DFT results

| Formula | Space group | Method | Unit cell volume [Å³] | Number of formula units Z |
|---|---|---|---|---|
| HfTi3Si4 | Pmmm | r2SCAN | 121.5 | 1 |